r2SCAN meta-GGA predicts that tetragonal TiDyGe in P4/nmm, No. 129 has a quadrupole coupling size (Ge) of 6.78 MHz and a highest NQR line (Ge) of 1.13 MHz. r2SCAN+rVV10 predicts that SrCaAg2Bi2 in P3m1 has a quadrupole coupling size (Ca) of 0.473 MHz and a highest NQR line (Ca) of 0.101 MHz. r2SCAN+U gives Cs2KCoF6 in Immm a quadrupole coupling size (K) of 0.406 MHz, a highest NQR line (K) of 0.214 MHz, a field gradient Vzz (Co) of 23.6 ×10²¹ V/m², a field gradient's asymmetry (Co) of 0.09, a quadrupole coupling size (Co) of 240 MHz and a highest NQR line (Co) of 51.3 MHz. r2SCAN meta-GGA predicts that tetragonal BiTiZr2 in P4/mmm, No. 123 has a quadrupole coupling size (Ti) of 26.0 MHz, a highest NQR line (Ti) of 5.57 MHz, a field gradient Vzz (Bi) of 16.0 ×10²¹ V/m², a field gradient's asymmetry (Bi) of 0.00, a quadrupole coupling size (Bi) of 164 MHz and a highest NQR line (Bi) of 27.3 MHz. r2SCAN meta-GGA predicts that orthorhombic In2HfSc5 in Pbam, No. 55 has a quadrupole coupling size (In) of 6.32 MHz and a highest NQR line (In) of 1.05 MHz. r2SCAN meta-GGA predicts that La3Cu2AgIn3 in P-62m has a quadrupole coupling size (In) of 131 MHz and a highest NQR line (In) of 21.7 MHz. r2SCAN+rVV10 gives orthorhombic ZnBa2SbTe5 in Cmc21, No. 36 a quadrupole coupling size (Sb) of 57.3 MHz and a highest NQR line (Sb) of 17.2 MHz. r2SCAN meta-GGA gives rhombohedral ZnRbP3O9 in R32, No. 155 a quadrupole coupling size (Zn) of 1.90 MHz, a highest NQR line (Zn) of 0.570 MHz, a field gradient Vzz (P) of -8.35 ×10²¹ V/m² and a field gradient's asymmetry (P) of 0.40. r2SCAN meta-GGA gives Ca2Mg2As2O in I4/mmm a quadrupole coupling size (Mg) of 8.72 MHz, a highest NQR line (Mg) of 2.61 MHz, a field gradient Vzz (As) of 2.23 ×10²¹ V/m², a field gradient's asymmetry (As) of 0.00, a quadrupole coupling size (As) of 16.8 MHz and a highest NQR line (As) of 8.40 MHz. r2SCAN meta-GGA predicts that orthorhombic Al4NiHf in Cmcm, No. 63 has a quadrupole coupling size (Ni) of 9.94 MHz and a highest NQR line (Ni) of 5.58 MHz. r2SCAN+U+rVV10 predicts that Cs3MoCl6 in P-31c has a quadrupole coupling size (Cl) of 20.9 MHz and a highest NQR line (Cl) of 10.4 MHz. r2SCAN meta-GGA predicts that Ti2CoIr2CuAl2 in P-4m2 has a quadrupole coupling size (Co) of 0.914 MHz, a highest NQR line (Co) of 0.196 MHz, a field gradient Vzz (Cu) of -0.32 ×10²¹ V/m², a field gradient's asymmetry (Cu) of 0.00, a quadrupole coupling size (Cu) of 1.71 MHz and a highest NQR line (Cu) of 0.857 MHz. r2SCAN meta-GGA gives Zr3Ir2PdZnGa2 in Amm2 a quadrupole coupling size (Zn) of 8.37 MHz, a highest NQR line (Zn) of 2.38 MHz, a field gradient Vzz (Ga) of 4.12 ×10²¹ V/m², a field gradient's asymmetry (Ga) of 0.61, a quadrupole coupling size (Ga) of 17.0 MHz and a highest NQR line (Ga) of 9.02 MHz. r2SCAN meta-GGA gives hexagonal RuTiP in P-62m, No. 189 a quadrupole coupling size (Ru) of 30.2 MHz and a highest NQR line (Ru) of 8.42 MHz. r2SCAN meta-GGA gives tetragonal AgLaAsO in P4/nmm, No. 129 a quadrupole coupling size (O) of 0.420 MHz and a highest NQR line (O) of 0.126 MHz. r2SCAN meta-GGA predicts that BaPdIn3 in I4mm has a quadrupole coupling size (Pd) of 13.0 MHz and a highest NQR line (Pd) of 3.90 MHz.